Calculated properties

IrNi4Sc5 [P4/mmm, tetragonal] by r²SCAN → position of the reflectivity dip 520 nm, reflectivity at the bottom of the spectral dip 32 %
Sc2CoCu [P4/mmm] by r²SCAN → position of the reflectivity dip 410 nm, reflectivity at the bottom of the spectral dip 40 %
AlMn2Mo [Fm-3m, cubic] by r²SCAN → position of the reflectivity dip 620 nm, reflectivity at the bottom of the spectral dip 46 %
LiSr2Pt2Al [Ibam] by r²SCAN → position of the reflectivity dip 440 nm, reflectivity at the bottom of the spectral dip 37 %
Al2AuGaYb [I4mm, tetragonal] by r²SCAN → position of the reflectivity dip 610 nm, reflectivity at the bottom of the spectral dip 49 %
CuVZn [I4mm, tetragonal] by r²SCAN → position of the reflectivity dip 400 nm, reflectivity at the bottom of the spectral dip 49 %
YbCoGa5 [P4/mmm] by r²SCAN → position of the reflectivity dip 660 nm, reflectivity at the bottom of the spectral dip 53 %
AuRhSr2 [Amm2, orthorhombic] by r²SCAN → position of the reflectivity dip 660 nm, reflectivity at the bottom of the spectral dip 49 %
Ag3Bi [P63/mmc, hexagonal] by r²SCAN → position of the reflectivity dip 500 nm, reflectivity at the bottom of the spectral dip 59 %
Cr2GaC [P63/mmc] by r²SCAN → position of the reflectivity dip 460 nm, reflectivity at the bottom of the spectral dip 43 %
SSeTa [R3m, rhombohedral] by r2SCAN+rVV10 → position of the reflectivity dip 670 nm, reflectivity at the bottom of the spectral dip 27 %
AlGePr [I41md, tetragonal] by r²SCAN → position of the reflectivity dip 420 nm, reflectivity at the bottom of the spectral dip 42 %
LaMgPd [P-62m] by r²SCAN → position of the reflectivity dip 400 nm, reflectivity at the bottom of the spectral dip 40 %
CCoInNi2 [P4/mmm, tetragonal] by r²SCAN → position of the reflectivity dip 430 nm, reflectivity at the bottom of the spectral dip 31 %
FLa5N4 [Immm, orthorhombic] by r²SCAN → position of the reflectivity dip 660 nm, reflectivity at the bottom of the spectral dip 4 %
TaWGe [P-62m] by r²SCAN → position of the reflectivity dip 420 nm, reflectivity at the bottom of the spectral dip 49 %
La2NiAu [Pmn21] by r²SCAN → position of the reflectivity dip 480 nm, reflectivity at the bottom of the spectral dip 53 %
BaCoIrP2 [I-4m2] by r²SCAN → position of the reflectivity dip 490 nm, reflectivity at the bottom of the spectral dip 33 %
CuHfRh2 [Fm-3m, cubic] by r²SCAN → position of the reflectivity dip 560 nm, reflectivity at the bottom of the spectral dip 43 %
GaPd12Y4 [Im-3m, cubic] by r²SCAN → position of the reflectivity dip 700 nm, reflectivity at the bottom of the spectral dip 52 %
BaCu2BSe4 [I-42m] by r²SCAN → position of the reflectivity dip 670 nm, reflectivity at the bottom of the spectral dip 14 %
SrY3Ag4 [P4/mmm] by r²SCAN → position of the reflectivity dip 560 nm, reflectivity at the bottom of the spectral dip 36 %
Al4Ba3Zn [Pmmn, orthorhombic] by r²SCAN → position of the reflectivity dip 390 nm, reflectivity at the bottom of the spectral dip 47 %
ordered BaZn2In1.5Al0.5 [P-4m2, tetragonal] by r²SCAN → position of the reflectivity dip 490 nm, reflectivity at the bottom of the spectral dip 53 %